Crystal & Symmetry & Case & Method & Lattice thermal conductivity within one 100 nm grain (a) [W/(m K)] & Lattice thermal conductivity within one 100 nm grain (b) [W/(m K)] & Lattice thermal conductivity within one 100 nm grain (c) [W/(m K)] \\
\hline
ScErS$_3$ & Pnma & 600 K & r²SCAN & 1.0 & 1.1 & 0.90 \\
V$_3$BaO$_8$ & P-1 & 300 K & r2SCAN+U & 2.5 & 2.4 & 1.4 \\
RuY$_3$O$_7$ & C222$_1$ & 300 K & r²SCAN & 1.5 & 1.6 & 2.3 \\
Na5InS4 & P21/m & at 300 K & r²SCAN & 0.79 & 0.89 & 0.80 \\